Calculated properties

MgTiO3 [P-1], at 300 K; r2SCAN; median speed of heat-carrying phonons along the lowest-κ direction: 2.2 km s⁻¹; median lifetime of heat-carrying phonons along the direction of lowest thermal conductivity: 14 ps
AgCrO2 [#13]; r²SCAN+U; average on-site IFC (Ag): 140 N/m; average on-site IFC (Cr): 359 N/m; average on-site IFC (O): 236 N/m
Ca2FeAlO5 [#46]; r²SCAN+U; bulk modulus B0: 142 GPa
CdMg2ZnS4 [P3m1], P3m1 order with 30% unlike pairs; HSE06; ΔEf: -1.18 eV atom⁻¹
UIrSn [#189]; r2SCAN; EFG Vzz (Sn): -7.23 ×10²¹ V/m²; tin electric field gradient (EFG) asymmetry parameter: 0.90
Hf5Sn2 [#63]; r2SCAN; Hf 5d partial density of states at the Fermi level per eV per Hf atom: 0.68; Sn 5s partial density of states at the Fermi level per eV per Sn atom: 0.007; Sn 5p partial density of states at the Fermi level per eV per Sn atom: 0.097
Ca3BiMn4O12 [#6]; r²SCAN+U; 46 component of the elastic stiffness tensor in Voigt notation: 1.9 GPa
ordered TlI0.5Cl0.5 [#38], -1% biaxial strain in the (001) plane; RS-DDH; calculated band gap Eg: 2.51 eV
Fe5Al8 [I-43m], (100) surface, ending in 4 Al over 2 Fe; r2SCAN; surface energy σ: 1.64 J/m^2
Ga3O3(PO4) [R3m], electrons; HSE06+SOC; peak relaxation-time-normalized power factor at 300 K: 2.5 ×10¹⁰ W/(m K² s); peak relaxation-time-normalized power factor at 600 K: 6.9 ×10¹⁰ W/(m K² s); peak relaxation-time-normalized power factor at 900 K: 12 ×10¹⁰ W/(m K² s)
thortveitite-type Mn2V2O7; r²SCAN+U; nearest-neighbour V–O distance: 1.71 angstrom; nearest-neighbour Mn–O distance: 2.10 angstrom
Ba2HfO4 [#139], aluminum atom occupying a hafnium lattice site (AlHf); HSE06; acceptor level (0/-1) above Ev: 0.79 eV; acceptor level (0/-1) below Ec: 4.07 eV
Y4Rh3Pd [#123]; r2SCAN; reflectance dip wavelength: 450 nm; reflectance R(λ_dip): 34 %
Ti3O4F [C2/m], (110) surface; r2SCAN; surface energy σ: 0.78 J/m^2
KIr2F11 [#140]; r2SCAN; cohesive energy Ec including the spin-orbit interaction: 3.58 eV atom⁻¹
Sc2O3 [Pna21]; r2SCAN; me*[100]: 3.4 m_e; electron mass parallel to the b-axis: 15 m_e; electron mass parallel to the c-axis: 16 m_e
Y5Ni2Al3 [#63]; r2SCAN; lowest principal value of ρe-ph at 300 K from the r2SCAN functional: 112.26 μΩ cm
a-O63.64La18.18Hf18.18, germanium atom occupying a hafnium site (GeHf), mean over sites; HSE06 (remark: this method failed its lab check; a learned potential made the glass); transition level (0/-2) above Ev: 3.56 eV; transition level (0/-2) below Ec: 1.77 eV
Ga3AsSb2 [#156]; r²SCAN+SOC; calculated band gap Eg: 0.00 eV
Ba8IrO2 [#12], 193Ir Mössbauer spectrum; r²SCAN+rVV10; δIS (Ir, rel. to Ir metal): 3.27 mm/s
AlTe [#160]; HSE06+D3; calculated min. direct gap: 2.49 eV; crystallographic density Dx: 4.38 g cm⁻³; formation energy ΔEcp relative to the most competing phases: 16 meV per atom
Ca5Ag2Sb [#140]; r2SCAN; density of states at the Fermi level with spin-orbit coupling: 0.49 per eV per atom
Zn2AuGaTe4 [#121], (102) slab; r2SCAN; surface energy σ: 0.27 J/m^2
ordered Ga0.2Al0.8Sb [#44], interstitial hydrogen atom (H_i); r²SCAN+rVV10 with HSE06 band edges; zero-phonon line energy E_ZPL for capture of a hole by the defect with charge 0: 0.93 eV; lattice relaxation energy for hole capture by the 0 charge state: 0.29 eV; average vibrational quantum for hole capture by a center of charge 0: 150 meV; ΔEb (classical, nonradiative hole capture, q = 0): 0.35 eV; Eem (radiative h⁺ capture, initial charge 0): 0.64 eV; emission linewidth at 300 K for hole capture by the 0 charge state: 0.49 eV